Q: What does r2SCAN meta-GGA give for TiNbMo4 (space group Cmmm, no. 65)?
A: The elastic constant (C11) is 353 GPa, the elastic constant (C12) is 138 GPa, the elastic constant (C13) is 192 GPa, the elastic constant (C22) is 367 GPa, the elastic constant (C23) is 136 GPa and the elastic constant (C33) is 351 GPa.